Simulation summary

Pd8CuBi2 (C2/m)
functional: DFT-r2SCAN
N_4d(EF) of Pd in states/(eV·Pd atom): 0.37
N_3d(EF) of Cu in states/(eV·Cu atom): 0.12
N_6s(EF) of Bi in states/(eV·Bi atom): 0.12
N_6p(EF) of Bi in states/(eV·Bi atom): 0.43